Computed values

Bi3SbGa2Te9 (Cm) | r2SCAN+rVV10 | unit cell volume 1003 Å³ | number of atoms in the cell 30
Zr3Te2Se (R32) | r2SCAN | unit cell volume (hexagonal axes) 412.8 Å³ | number of atoms in the cell 18 | volume per atom 22.93 Å³
As3Ba2GePd4 (P-4m2, #115) | r2SCAN | unit cell volume (10 atoms) 210.8 Å³
lithium hexafluorogermanate (P4_2/mnm, #136) | r2SCAN0 | unit cell volume 178.2 Å³ | number of atoms in the cell 18
Ca2(SO4)(OH)2 (C2/c) | r2SCAN | unit cell volume 551.3 Å³ | number of atoms in the cell 44
Tl2MoO4 (C2) | r2SCAN+U | unit cell volume (28 atoms) 546.6 Å³
rubidium magnesium phosphide RbMg4P3 (P4/mmm, #123) | PET-OMat-S (machine-learned potential) | unit cell volume 196.6 Å³ | number of atoms in the cell 8
Cr7GaN32TaZn23 (Cm, #8) | r2SCAN | unit cell volume 1460 Å³ | number of formula units Z 2
HfO2 (Pca21) | SevenNet-0 (machine-learned potential) | unit cell volume 134.8 Å³ | number of atoms in the cell 12
intermetallic Sr3Pd4In4 (Immm, #71) | r2SCAN | unit cell volume (Z = 2) 526.2 Å³ | volume per atom 23.92 Å³
titanium molybdenum nitride TiMo3N4 (Pm-3m, #221) | r2SCAN | unit cell volume (8 atoms) 81.04 Å³
tungsten tantalum nitride W2TaN3 (P-6m2, #187) | SevenNet-l3i5 (machine-learned potential) | unit cell volume 62.23 Å³ | number of formula units Z 1